Computed values

NaPuSn2Cl8 (P-1) | r2SCAN+rVV10 | total spin moment: 5.00 μB per formula unit
Rb2S4SnZn (#82) | r2SCAN meta-GGA | total spin moment: 0.00 μB per formula unit
Co2Pd13Ti5 (#12) | r2SCAN meta-GGA | total spin moment: 1.23 μB per formula unit
CdMnSSe (R3m) | DFT (PBEsol) (remark: not the ground state) | total spin moment: 4.99 μB per formula unit